Computed values

At the r²SCAN level, Nb₃MnRh₄ intermetallic (Pmma) shows an average Nb Bader charge of 1.12 e, an average Mn Bader charge of 0.62 e and an average Rh Bader charge of -1.00 e. According to r²SCAN, durangite (NaAl(AsO₄)F) (temperature: 600 K) has an a-axis lattice thermal conductivity of 3.3 W/mK, a b-axis lattice thermal conductivity of 3.3 W/mK and a κ_lat (c axis) of 2.7 W/mK. According to r²SCAN, ScCd₂ intermetallic (P6₂22) has a magnetic moment per atom of 0.00 μB per atom. At the r²SCAN level, Ti₂NbFe₃ intermetallic (P4/mmm) shows an unscreened free-electron (Drude) plasma energy of 5.20 eV, a smallest principal Drude plasma energy ħω_p of 4.98 eV, a lowest plasmon energy of 15.56 eV, a total solar absorptance of an opaque surface of 42 %, a luminous transmittance of a 10 nm thick film of 23 % and a hyperbolic bandwidth of 0.00 eV. According to r²SCAN shifted to the HSE06 gap, CsSbClF₃ (I-42m) has an energy at which direct absorption first reaches 1 per micrometre of 4.80 eV, a calculated optical absorption onset relative to E_g of 0.04 eV, an energy at which direct absorption first reaches 10 per micrometre of 4.82 eV, a direct-transition absorption coefficient α(589 nm) of 0.00 per μm and an ideal solar cell efficiency η (thickness L = 0.5 μm, direct absorption) of 0.0 %. According to DFT-LDA, I substituting for Te in NaGaTe2 (I-42d) (1 in 16) (remark: doubtful: the moment doesn't fit the electron count, so bands are partly filled on this k-mesh) has a calculated maximum gap around the Fermi energy of 1.055 eV and a calculated electronic gap between occupied and empty levels of 0.000 eV. According to r²SCAN+rVV10, ZrSnSe4 (Pmn21) has a total DOS at the Fermi energy calculated with SOC of 0.18 per eV per atom. According to r²SCAN+rVV10, C8H14O12Sr2 (P21/c) (remark: without LO-TO splitting) has a highest Γ-point phonon frequency of 3636 cm⁻¹. At the r²SCAN level, thallium nickel sulfide (Tl₂Ni₃S₄) (Fmmm) shows a mean atomic volume of 20.8 Å³/atom. According to GGA-PBEsol, Hf4Pt3Ag (Pm) has a mean atomic volume of 18.6 Å³/atom. According to HSE, BaSbAs₂ (C2/m) ([010], [100] shear strain component = +6.75%) has a calculated E_gap of 0.00 eV. According to r²SCAN, Ba2In3Ga4Sn (P-4m2) has a Ba-5d N(E_F) per eV per Ba atom of 0.19, an In-5s N(E_F) per eV per In atom of 0.029, an In-5p N(E_F) per eV per In atom of 0.21, a Ga-4s N(E_F) per eV per Ga atom of 0.055, a Ga-4p N(E_F) per eV per Ga atom of 0.26 and a Sn-5s N(E_F) per eV per Sn atom of 0.086. According to r²SCAN, EuMoO₄F (P2₁/c) (temperature: 600 K) has an upper cut-off frequency enclosing 50% of the integrated spectral thermal conductivity κ(ω) for 100 nm grains of 51 cm⁻¹ and an upper cut-off frequency enclosing 90% of the integrated spectral thermal conductivity κ(ω) for 100 nm grains of 754 cm⁻¹. According to r²SCAN, Ba2PtAg (Amm2) has a shear modulus μ of 15.5 GPa, a Young's modulus of elasticity of 40.3 GPa, a Poisson's ratio of 0.30, a density of 7.41 g/cm^3, a bulk modulus of elasticity of 33.5 GPa and a universal anisotropic index of 0.20. At the PET-OMat-S (machine-learned potential) level, delafossite RhPdO₂ shows a mean atomic volume of 12.3 Å³/atom. At the r²SCAN level, La₃Au₂In₉ intermetallic (Immm) shows an absorption cross section per unit volume of a small sphere in water from 400 to 700 nm of 13 μm²/μm³ and an absorption cross section per unit volume of a small sphere in water from 700 to 1350 nm of 4.0 μm²/μm³. At the r²SCAN level, ZnInAsTe (R3m) shows a bulk elastic modulus of 53 GPa. At the r²SCAN+U+rVV10 level, Co(HSeO₃)₂·2H₂O (P2₁/c) shows a hole mass 14° off the a-axis of 3.5 m_e, a hole mass 14° off the ab-plane normal of 18 m_e and a hole effective mass along the b axis of 19 m_e. According to r²SCAN+rVV10, a (310)-oriented surface of calcium lead selenide (CaPb₃Se₄) (Pm-3m) has a surface energy γ of 0.49 J m-2. According to GGA-PBEsol, N substituting for O (2-fold site) in SbTaO4 (Pnna) (3.12% N) has a cell spin magnetic moment of 1 μB and a largest local spin magnetic moment μ_spin of 0.415 μB. According to DFT-LDA, a substitutional Cl impurity at the Br site (ClBr) in InSb₂O₄Br (P4/mmm) (1 of 4 replaced) (remark: doubtful: it includes the strain energy of another functional's geometry) has an energy of substitution of -0.21 eV. At the HSE level, Li5Ni3Mn2O10 (P-1) shows a max abs(m) in Mn atomic spheres of 2.62 μB and a max abs(m) in Ni atomic spheres of 1.65 μB. At the r²SCAN level, tantalum copper silicide (TaCuSi₂) (P4/nmm) shows a Ta-5d N(E_F) per eV per Ta atom of 0.45, a Cu-3d N(E_F) per eV per Cu atom of 0.033 and a Si-3p N(E_F) per eV per Si atom of 0.057. According to r²SCAN, NH4ZrSnF7 (Pmna) has a V_zz at the N nucleus of 0.42 ×10²¹ V/m², an asymmetry parameter of the electric field gradient at N of 0.78, an absolute value of the nuclear quadrupole coupling constant of nitrogen of 0.207 MHz, a highest ν_NQR(N) of 0.195 MHz, a V_zz at the Zr nucleus of -3.79 ×10²¹ V/m² and an asymmetry parameter of the electric field gradient at Zr of 0.66.